| Compound | Space group | Functional | Result |
|---|---|---|---|
| cubic Laves phase lanthanum dialuminide | - | vdW-DF2 | unit cell volume 567.1 Å³; number of formula units Z 8; volume per atom 23.63 Å³ |
| Rb2ZrBrCl5 | No. 107 | HSE06 | volume of the conventional unit cell (18 atoms) 574.2 Å³; volume per atom 31.90 Å³ |
| AlBN2 | No. 156 | MACE-MPA-0 (machine-learned potential) | volume of the unit cell 66.03 Å³; number of formula units Z 2 |
| Pd6In | No. 148 | r2SCAN | cell volume V (hexagonal axes) 329.7 Å³; number of atoms in the cell 21 |
| Ru2PtAg | Pmmm | optB88-vdW | cell volume V 61.14 Å³; number of formula units Z 1; volume per atom 15.29 Å³ |
| SrZnAsF | No. 129 | r²SCAN+rVV10 | unit-cell volume (8 atoms) 150.6 Å³ |
| CoGe2 | P42/mnm | PBEsol | volume of the unit cell (Z = 2) 97.60 Å³ |
| C2HN3 | Cmc21 | r2SCAN | volume of the unit cell (24 atoms) 138.2 Å³ |
| NbMoCr3C2 | No. 8 | r2SCAN | cell volume V 150.1 Å³; number of atoms in the cell 14; volume per atom 10.72 Å³ |
| LaIr3 | No. 166 | r2SCAN | cell volume V (hexagonal axes) 667.4 Å³; number of formula units Z 9 |
| Na3PbCl6 | No. 14 | r²SCAN+rVV10 | cell volume 496.0 Å³; number of formula units Z 2; volume per atom 24.80 Å³ |
| GaAl2P3 | Cc | SevenNet-l3i5+D3(BJ) (machine-learned potential) | conventional cell volume 484.2 Å³; number of atoms in the cell 24 |
| Sn4As3 | R-3m | PET-OMat-S (machine-learned potential) | conventional cell volume (hexagonal axes, Z = 3) 551.5 Å³ |
| ZrCoGaAl4 | P4/mmm | r2SCAN | unit cell volume (7 atoms) 111.0 Å³ |
| SnMoS4 | R3m | optB88-vdW | unit cell volume (hexagonal axes) 369.8 Å³; number of atoms in the cell 18 |
| SiSn | P-3m1 | PBE | volume of the unit cell (4 atoms) 110.2 Å³ |